Computed values

| Compound | Symmetry | Theory | Volume of the unit cell (hexagonal axes) [Å³] | Number of atoms in the cell | Volume per atom [Å³] |
|---|---|---|---|---|---|
| Al₅PAs₄ | #160 | MACE-MPA-0 (machine-learned potential) | 684.1 | 30 | 22.80 |